First-principles data

Calculations on Bi₃InTe₄ in I4/mmm, #139 with r²SCAN+rVV10 yield an orbital-resolved DOS at EF for Bi 6s (eV⁻¹ per Bi atom) of 0.013, an orbital-resolved DOS at EF for Bi 6p (eV⁻¹ per Bi atom) of 0.85, an orbital-resolved DOS at EF for In 5s (eV⁻¹ per In atom) of 0.099, an orbital-resolved DOS at EF for In 5p (eV⁻¹ per In atom) of 0.14, an orbital-resolved DOS at EF for Te 5s (eV⁻¹ per Te atom) of 0.059 and an orbital-resolved DOS at EF for Te 5p (eV⁻¹ per Te atom) of 0.19.